Simulation summary

SbTe5Y5 (#12); r2SCAN+rVV10; C11 104 GPa; C12 14.1 GPa; C13 33.6 GPa; C22 148 GPa; C23 14.8 GPa; C33 107 GPa
C6H6O6U (#58); r2SCAN+rVV10; number of electrons in occupied 6d states per U atom 1.7; occupied U 6d band center relative to the valence band maximum -3.40 eV; number of electrons in occupied 5f states per U atom 2.6; occupied U 5f band center relative to the valence band maximum -1.49 eV; number of electrons in occupied 1s states per H atom 0.7; occupied H 1s band center relative to the valence band maximum -4.72 eV
ScAg2 (I4/mmm); MS2; atomic volume 18 Å^3/atom
zinc-blende AlSb(110) deposited on skutterudite CoSb3(110); r2SCAN+rVV10; minimum distance across the interface d_min 2.39 angstrom
Bi2InPd9 (#123); r2SCAN; unscreened Drude plasma energy 2.81 eV; smallest principal Drude plasma energy ħω_p 2.24 eV; plasmonic quality factor −ε1/ε2 at 633 nm 0.24; solar-weighted absorptance of an optically thick sample 36 %; daylight transmission at 10 nm thickness 14 %; spectral width of the hyperbolic regime 0.00 eV
Ag2MgP2S6 (C2/c); r2SCAN+rVV10; vib. free energy (50 K) 45 meV per atom; vib. free energy (100 K) 42 meV per atom; vib. free energy (200 K) 25 meV per atom; vib. free energy (298 K) -1 meV per atom; vib. free energy (600 K) -120 meV per atom; vib. free energy (1000 K) -335 meV per atom
Ba2Pd2Sb (C2/c); r2SCAN+rVV10; volume-normalised absorption cross-section of a small spherical particle in water over 400–700 nm 17 μm²/μm³; volume-normalised absorption cross-section of a small spherical particle in water over 700–1350 nm 6.0 μm²/μm³
Lu6O17Si4 (#13); r2SCAN; centre of the most intense infrared absorption band 914 cm^-1; highest infrared intensity among the vibrational modes 1792 km/mol; total intensity of the IR-active modes 20904 km/mol; maximum polar-mode LO frequency ωLO 1063 cm^-1